Calculated properties

When BaCu2Sb2 (P4/nmm) is calculated with r2SCAN, the unit cell volume (10 atoms) is 236.2 Å³. When rhombohedral germanium (R-3m, no. 166) is calculated with vdW-DF3-opt2, the unit cell volume (hexagonal axes, 3 atoms) is 58.65 Å³. When RhTi7(CO3)16 (P-1) is calculated with r2SCAN, the unit-cell volume (72 atoms) is 820.8 Å³. When In2Al5As4Sb3 (R3m) is calculated with r2SCAN, the unit-cell volume (hexagonal axes) is 1139 Å³ and the number of formula units Z is 3. When monoclinic LaSc3As4Te4 (Pm, no. 6) is calculated with PBEsol, the conventional cell volume (12 atoms) is 277.5 Å³ and the volume per atom is 23.13 Å³. We ran r2SCAN on orthorhombic CaScAl4 (Pmma, no. 51) and found that its cell volume (Z = 2) is 233.6 Å³. We ran r2SCAN on tetragonal ZnThN2 (P4/nmm, no. 129) and found that its unit-cell volume is 118.8 Å³, its number of atoms in the cell is 8 and its volume per atom is 14.85 Å³. When CoCrS2Br2 (Pmm2) is calculated with rev-vdW-DF2, the unit cell volume is 124.8 Å³, the number of formula units Z is 1 and the volume per atom is 20.80 Å³. We ran TPSS on tetragonal ordered In0.5Al0.5Ag3 (P4/mmm, no. 123) and found that its volume of the conventional unit cell is 139.1 Å³ and its number of atoms in the cell is 8. When cubic ReSTe (F-43m, no. 216) is calculated with MACE-MPA-0 (machine-learned potential), the unit cell volume (48 atoms) is 1050 Å³. We ran BEEF-vdW on La(SO4)I (P-1) and found that its unit cell volume (Z = 2) is 262.2 Å³. We ran r2SCAN on Mg4Ir2GaSi (P-6m2) and found that its unit cell volume (Z = 1) is 136.3 Å³. We ran rVV10 on cubic carbon ditelluride (Pa-3, no. 205) and found that its cell volume V is 417.1 Å³, its number of atoms in the cell is 12 and its volume per atom is 34.76 Å³. We ran PET-MAD-S 1.6 (machine-learned potential) on NaBrCl2 (P63/mmc) and found that its volume of the conventional unit cell is 237.7 Å³ and its number of formula units Z is 2. We ran r2SCAN on triclinic In3Sn4P3Se4 (P1, no. 1) and found that its unit cell volume (28 atoms) is 753.8 Å³. When gillespite-type SrCrSi4O10 is calculated with HISS, the conventional cell volume is 866.6 Å³, the number of formula units Z is 4 and the volume per atom is 13.54 Å³.